Simulation summary

* Si0.93Al0.07O0.587N0.919 glass: r2SCAN+rVV10 (remark: a learned potential made the glass; this method failed its lab check; its conductivities tend to be low) Allen-Feldman thermal conductivity at 600 K 1.57 W/(m·K)
* Nb5Ga3 (No. 140): DFT-r2SCAN phonon free energy at 50 K 33 meV per atom, phonon free energy at 100 K 30 meV per atom, phonon free energy at 200 K 14 meV per atom, phonon free energy at 298 K -14 meV per atom, phonon free energy at 600 K -140 meV per atom, phonon free energy at 1000 K -367 meV per atom
* NbRuCo2 (No. 123): DFT-HSE06 ΔE_f 0.15 eV atom⁻¹
* Ra2CaPoO6 (No. 225): DFT-r2SCAN energy separation between the two highest valence bands 0.00 eV
* BaTiN2 (No. 129): r2SCAN+rVV10 cell volume per atom 15.8 Å³/atom
* BiSnSbO6 (No. 149), antisite Sn on the Bi sublattice (Sn_{Bi}), Δμ at the growth limit of lowest defect ΔH_f: r2SCAN with HSE06 band edges (remark: further charges may be stable) formation energy with the Fermi level at midgap 1.53 eV
* SrRhCuIn (No. 160): DFT-r2SCAN elastic modulus c11 132 GPa, elastic modulus c12 81.5 GPa, elastic modulus c13 18.8 GPa, elastic modulus c33 77.6 GPa, elastic modulus c44 13.1 GPa, elastic modulus c14 -1.4 GPa
* hexagonal boron nitride, vanadium diffusing interstitially, q = +2, unpaired electrons: 3: DFT-HSE06 2D migration barrier in the (0 0 1) plane 1.52 eV
* Co3NiSi4 (No. 146): DFT-r2SCAN elastic modulus c15 -1.1 GPa
* CrSnO2 (No. 194): DFT-PBEsol min. optical phonon freq. at Γ (imag. as negative) 35.72 cm-1
* (10-10) hexagonal beryllium nitride surface, Be2N-terminated, with Be2N2 beneath: DFT-r2SCAN outward displacement of the outermost N atoms relative to the slab centre -0.04 angstrom
* Pd5ZnIn4 (No. 123): DFT-r2SCAN N_4d(E_F) of Pd in states/(eV·Pd atom) 0.22, N_3d(E_F) of Zn in states/(eV·Zn atom) 0.009, N_5s(E_F) of In in states/(eV·In atom) 0.082, N_5p(E_F) of In in states/(eV·In atom) 0.32
* Cu2MnTiO6 (P-1): r2SCAN+U calculated band gap E_g 0.67 eV
* Cs3ZrF7 (Cm): DFT-r2SCAN ΔE_f -3.54 eV atom⁻¹
* RbLiZnTe2 (No. 119), in the KLiZnTe2 lattice: DFT-PBEsol elastic constant C33 42.33 GPa, elastic constant C44 13.69 GPa, ν_H 0.267, longitudinal sound speed in the polycrystalline material 3.131 km s⁻¹, transverse sound velocity v_t of the polycrystalline aggregate 1.767 km s⁻¹, Θ_D (elastic) 193.5 K
* divanadium nitride (No. 60): DFT-r2SCAN N_3d(E_F) of V in states/(eV·V atom) 0.86, N_2p(E_F) of N in states/(eV·N atom) 0.048
* mercuric fluoride (No. 62), +1% uniaxial strain parallel to [100]: DFT-PBEsol min. optical phonon freq. at Γ (imag. as negative) 35.07 cm-1
* Ti5Ir (No. 123): vdW-DF3-opt2 cell volume per atom 16.1 Å³/atom
* Sc2ZrMoO8 (Cmmm): DFT-r2SCAN r²SCAN bandgap excluding SOC 1.93 eV
* Ca4SeS3 (No. 13): DFT-r2SCAN average Bader charge of Ca 1.52 e, average Bader charge of Se -1.48 e, average Bader charge of S -1.53 e
* Fr2AsOF5 (No. 107), -2.4% uniaxial strain parallel to [110]: DFT-HSE06 calculated band gap E_g 5.19 eV
* Y2WRu5B2 (P4/mbm): DFT-r2SCAN D(E_F) with spin-orbit interaction 0.52 per eV per atom, binding energy per atom relative to free atoms (SOC included) 6.32 eV atom⁻¹
* β-gallium oxide, N–Zr defect pair (N_{O}–Zr_{Ga}): DFT-HSE06 (remark: N_O–Zr_Ga(+5) may not be converged; the host may rearrange around N_O–Zr_Ga(+5); shallow levels aren't counted) maximum stable charge 5 e
* PdNi2Tl (No. 123): DFT-r2SCAN min. optical phonon freq. at Γ (imag. as negative) 94.35 cm-1
* Ba3PaV2O9 (No. 8): r2SCAN+U n(Ba 5p) per atom summed over filled states 5.9, occupied Ba 5p band center relative to the valence band maximum -12.27 eV, n(Pa 6d) per atom summed over filled states 1.7, occupied Pa 6d band center relative to the valence band maximum -4.49 eV, n(Pa 5f) per atom summed over filled states 1.6, occupied Pa 5f band center relative to the valence band maximum -3.44 eV
* K2Zn(SeO3)2 (R-3m): DFT-HSE06 calculated lowest direct bandgap 6.00 eV, bandgap calculated with spin–orbit coupling (SOC) 5.95 eV
* NiAs-type CuSn (No. 194): PBEsol with spin–orbit coupling plasma energy ħω_p 8.1 eV, rms Fermi velocity 1.20 ×10⁶ m/s, total DOS at the Fermi level (both spins) 0.32 per eV per atom, λ_ep 0.32, electron-phonon coupling parameter for transport 0.33, energy below which phonons contribute 50% of the transport coupling constant λ_tr 12 meV
* C-type scandium oxide, T = 300 K: DFT-r2SCAN κ_L 14 W/(m·K), phonon thermal conductivity of the isotopically pure crystal 14 W/(m·K), lattice thermal conductivity κ_L for 100 nm grains 8.2 W/(m·K), lattice contribution to the thermal diffusivity 5.4 mm²/s, C_V 2.63 MJ/(m³ K), specific-heat-weighted anharmonic phonon linewidth in percent of frequency 1.2 [observed: thermal conductivity 18 W/(m K) (cubic)]
* GST124 (No. 55): r2SCAN+rVV10 elastic modulus c11 32.4 GPa, elastic modulus c12 9.6 GPa, elastic modulus c13 14.1 GPa, elastic modulus c22 27.0 GPa, elastic modulus c23 11.4 GPa, elastic modulus c33 62.3 GPa
* LuBiO3 (No. 148), pressurized to 4 GPa: DFT-r2SCAN unit-cell parameter a 5.886 angstrom, length of lattice vector c 14.27 angstrom, crystallographic density D_x 10.05 g/cc, average nearest-neighbor distance 2.189 angstrom, minimum first-shell coordination distance d_min of Lu 2.172 angstrom, d_max from Lu to its first coordination shell 2.281 angstrom
* InGa3Sb4 (No. 215), T = 600 K: r2SCAN+rVV10 median mean free path of heat carriers 100 nm, v_median of heat-carrying phonons 2.1 km s⁻¹, κ-weighted median phonon relaxation time 41 ps
* MgGaAlSe4 (No. 82): r2SCAN+rVV10 and r2SCAN Fröhlich coupling constant α for electrons 0.582, electron polaron binding energy 21 meV, e⁻ polaron eff. mass 0.27 mₑ, mean polar LO phonon energy 36 meV